Computed values

Rh$_3$Ni$_3$Fe$_2$ (#47)
functional: r2SCAN
remark: metallic, and in good metals electrons carry most of the heat
B/G: 2.20
longitudinal acoustic velocity: 5.93 km s⁻¹
shear-wave speed c$_s$: 3.16 km s⁻¹
average speed of sound: 3.53 km s⁻¹
Debye characteristic temperature: 454 K
minimum phonon thermal conductivity: 1.3 W/m-K

La3Rh4Ga2 (C2/m), (010) surface, 6.3 Å film
functional: PET-OMat-S (machine-learned potential)
E$_{surf}$: 1.03 J/m²

NiTa$_2$Te$_5$ (#63)
functional: r²SCAN+rVV10
average Ni Bader charge: -0.17 e
average Ta Bader charge: 1.39 e
average Te Bader charge: -0.52 e

SrLiN (#131)
functional: HSE06
calculated band gap: 1.15 eV

Pt$_3$Pd$_4$Fe (#59)
functional: r2SCAN
total DOS at the Fermi energy calculated with SOC: 0.87 per eV per atom

CaSnP$_2$O$_8$ (#15)
functional: r2SCAN
VB1–VB2 splitting: 0.00 eV

amorphous LaSiO (atomic ratio La:Si:O = 18.2:18.2:63.6), As$_{Si}$
functional: HSE06
remark: this method missed its lab check; a learned potential made the glass
standard deviation over sites of the vertical charge transition level above the VBM, charge 0 to +1: 0.51 eV
standard deviation over sites of the vertical charge transition level above the VBM, charge 0 to -1: 0.54 eV
standard deviation over sites of the vertical charge transition level above the VBM, charge -1 to 0: 0.39 eV

V$_4$C (#141)
functional: r2SCAN
number of electrons outside the atoms per formula unit: 0.03

GaCa$_3$As$_3$ (#64)
functional: r²SCAN+rVV10 shifted to the HSE06 gap
calculated absorption edge offset above E$_g$: 0.64 eV
direct absorption edge (α = 10 μm⁻¹): 2.26 eV
direct optical absorption coefficient α at λ = 589 nm: 4.1 per μm
ideal solar cell efficiency for a 0.5 μm thick absorber with direct absorption only: 18.2 %

Ta$_2$Ni(211)/Pd$_{20}$Te$_7$(11-20)
functional: r²SCAN+rVV10
W$_{sep}$: 4.45 J/m²
shortest interatomic distance across the interface: 2.46 Å
work function difference (film minus the substrate): -0.56 eV

PtIrLa$_4$Se$_2$ (#10)
functional: r²SCAN+rVV10
⟨ε$_2$^inter⟩ (800–2500 nm): 12

ZnCuBa$_2$Ge$_2$ (#187), on the lattice of Ba2CuZnSn2
functional: HSE06
calculated band gap: 0.00 eV

HfP$_2$S$_6$ (#146), at 300 K
functional: r²SCAN+rVV10
phonon frequency below which 50% of the heat is carried: 40 cm-1
phonon frequency below which 90% of the heat is carried: 75 cm-1

Fe$_2$Ge$_3$ (#116)
functional: r²SCAN+D3
magnetization M: 0.00 μB/atom

TiNpRbO$_5$ (#15)
functional: r2SCAN
calculated E$_g$^dir: 0.83 eV
calculated band gap in the presence of spin-orbit coupling: 0.67 eV

Zn$_2$Pd$_5$MgCa$_2$ (#127)
functional: r2SCAN
n(Pd 4d) per atom summed over filled states: 9.6
barycentre of the filled part of the Pd 4d band referenced to the Fermi energy: -2.97 eV
n(Zn 3d) per atom summed over filled states: 10
barycentre of the filled part of the Zn 3d band referenced to the Fermi energy: -7.51 eV

Zn$_2$La$_8$Ge (#12)
functional: r2SCAN
Fermi-level DOS projected onto La 5d orbitals (per eV per La atom): 1.01
Fermi-level DOS projected onto La 4f orbitals (per eV per La atom): 0.12
Fermi-level DOS projected onto Zn 3d orbitals (per eV per Zn atom): 0.017
Fermi-level DOS projected onto Ge 4s orbitals (per eV per Ge atom): 0.034
Fermi-level DOS projected onto Ge 4p orbitals (per eV per Ge atom): 0.27

ordered Cd$_{0.5}$Zn$_{0.5}$Te (#160), Zn$_{Cd}$, in the growth that favours it most
functional: r²SCAN+rVV10 with HSE06 band edges
defect formation enthalpy with the Fermi energy at midgap: -0.07 eV

Cr3Si on Si(001), with segregated Li
functional: r²SCAN with HSE06 band edges
remark: this method failed its lab check
electron injection barrier: 0.48 eV
hole injection barrier: 0.63 eV

SrMg30CrO32 (P4/mmm)
functional: r²SCAN+U
effective hole mass parallel to the ab plane: 29 mₑ

ordered Hf$_{0.75}$Zr$_{0.25}$S$_2$ (#166), Nb$_{Zr}$, in the growth that favours it most
functional: r²SCAN+rVV10 with HSE06 band edges
remark: further charges may be stable
defect formation enthalpy with the Fermi energy at midgap: 0.48 eV

Zr$_2$CrIn$_2$Se$_6$ (#12)
functional: r²SCAN+rVV10
volume dependence of the magnetic moment, ∂ln m/∂ln V: 0.14
B: 35.2 GPa

vanadium(IV) carbonate (#14)
functional: HSE06
high-frequency dielectric constant: 3.93
n: 1.98
n$_{max}$ − n$_{min}$: 0.390
normal-incidence reflectivity from ε$_∞$: 0.109
electronic polarisability: 11.6 Å³ per formula unit

AuKS$_5$ (#72), V$_{K}$, site 4d at 0.5 0 0
functional: r²SCAN with HSE06 band edges
remark: further charges may be stable
(1-/0) acceptor level above the valence band: 0.62 eV
(1-/0) acceptor level below the conduction band: 2.00 eV